r²SCAN+rVV10 run on ordered HgTe0.8Se0.2 (#160) finished: light transmittance τ_v of a layer of thickness 10 nm under daylight illumination = 37 %, quasi-static Q_LSPR (−ε_1/ε_2) at 633 nm = 0.00, reflectivity R(λ = 633 nm) = 40 %, reflectance difference between polarizations at 633 nm = 1 points
r²SCAN run on lanthanum niobium oxide LaNb2O6 (#62) finished: light transmittance τ_v of a layer of thickness 10 nm under daylight illumination = 92 %, quasi-static Q_LSPR (−ε_1/ε_2) at 633 nm = 0.00, reflectivity R(λ = 633 nm) = 8 %, reflectance difference between polarizations at 633 nm = 4 points